Simulation summary

When the C<sub>Si</sub>–Al<sub>Si</sub> center in α-quartz O<sub>2</sub>Si [P3<sub>2</sub>21, No. 154] is calculated with PBE0, the binding energy (Al<sub>Si</sub><sup>0</sup> + C<sub>Si</sub><sup>1+</sup> ⇌ (Al<sub>Si</sub>-C<sub>Si</sub>)<sup>1+</sup>, energy cost of separating the pair) is 0.80 eV, the binding energy (Al<sub>Si</sub><sup>0</sup> + C<sub>Si</sub><sup>0</sup> ⇌ (Al<sub>Si</sub>-C<sub>Si</sub>)<sup>0</sup>, energy cost of separating the pair) is 1.16 eV and the binding energy (Al<sub>Si</sub><sup>1-</sup> + C<sub>Si</sub><sup>0</sup> ⇌ (Al<sub>Si</sub>-C<sub>Si</sub>)<sup>1-</sup>, energy cost of separating the pair) is 0.43 eV.